First-principles data

[r²SCAN+SOC] tetragonal Na₃PS₄ (P4̄2₁c), negative charge carriers (e⁻): maximum power factor per unit relaxation time (PF/τ) at 300 K = 3.2 ×10¹⁰ W/(m K² s), maximum power factor per unit relaxation time (PF/τ) at 600 K = 8.7 ×10¹⁰ W/(m K² s), maximum power factor per unit relaxation time (PF/τ) at 900 K = 16 ×10¹⁰ W/(m K² s)
[DFT (r2SCAN)] SrV on top of HfO₂ (remark: a learned potential made the glass; this method failed a lab check: effective work function on HfO₂): effective gate work function φm,eff = 3.31 eV
[r²SCAN and r²SCAN+rVV10] ordered W₀.₂₅Mo₀.₇₅S₂ (P6̄m2) (remark: signs depend on the cell's orientation): r22^ion = -0.01 pm/V
[r²SCAN+rVV10] ordered Mg₀.₂Zn₀.₈Te (I4̄), (312) slab: surface semilocal IP = 5.53 eV, surface electron affinity Eea calculated with a semilocal XC functional = 3.47 eV
[DFT (r2SCAN)] Pt₂Y₂Ca (P4/mbm): shortest Y–Pt distance = 3.00 Å, shortest Ca–Pt distance = 3.04 Å
[DFT (r2SCAN)] AlGa₁₂Y₂ (P4/nbm): Drude plasma frequency = 3.74 eV, rms band velocity at the Fermi level = 7.30 ×10⁵ m/s, resistivity–mean free path product (ρλ) = 27.6 ×10⁻¹⁶ Ω m², minimum unscreened plasma frequency = 2.64 eV, highest plasma frequency ωp in any direction = 4.18 eV, ρ0λ along the best axis = 22.8 ×10⁻¹⁶ Ω m²
[DFT (r2SCAN)] SnPd₄Sr₂Sb₃ (P4̄m2), neutral oxygen interstitial (Oᵢ), vs. pure elements, 30 atoms/cell (remark: doubtful: a label or description may not fit the structure that was computed): formation enthalpy = -2.16 eV
[DFT (r2SCAN)] Zn₂RhMn (I4/mmm): ΔHf = -0.40 eV/atom